With r²SCAN, we obtain for the O interstitial (Oᵢ) in ordered Ge₀.₃₁₂₅Si₀.₆₈₇₅ (#1) a relaxation volume of one O interstitial of 12.5 Å³ and a total magnetic moment of the cell with one extra O atom relative to the pristine cell of 0.00 μ_B.